Calculated properties

HSE06 hybrid DFT predicts that CsLi2As in Pmmn has a calculated band gap of 1.42 eV. HSE06 hybrid DFT gives CaSi(PO4)2 in P-3 a calculated band gap of 7.90 eV. HSE06 hybrid DFT predicts that NaBe4As2P in C2/m has a calculated band gap of 0.67 eV. HSE06 hybrid DFT predicts that Cs2Cd3SiAs4 in C222 has a calculated band gap of 1.00 eV. DFT (PBEsol) gives YTiHfIr2 in I-4m2 (cell parameters taken from YTiNbIr2) a calculated band gap of 0.00 eV. HSE06 hybrid DFT gives a slab model of the (10-10) surface of La6In2Sb (thickness: approx. 8 Å, indexing: ordered cell, substitution: Ga for outermost In) a calculated band gap of 0.00 eV. HSE06 hybrid DFT predicts that Cs2Ag2SrBr6 in C2/m has a calculated band gap of 3.81 eV. HSE06 hybrid DFT gives MgCdZn4P4 in C2/m a calculated band gap of 0.61 eV.